DFT results

| Crystal | Symmetry | Functional | Result |
|---|---|---|---|
| In3CuLa | #107 | GGA-PBEsol | volume of the unit cell (Z = 2) 231.0 Å³ |
| ordered In0.5Sc0.5N | #156 | SevenNet-0 (machine-learned potential) | volume of the unit cell 228.4 Å³; number of atoms in the cell 16; volume per atom 14.27 Å³ |
| vanadium digermanide (VGe2) | #62 | HSE12 | volume of the unit cell (12 atoms) 178.8 Å³ |
| Na6CSe | #187 | GGA-PBEsol | volume of the unit cell 178.9 Å³; number of atoms in the cell 8 |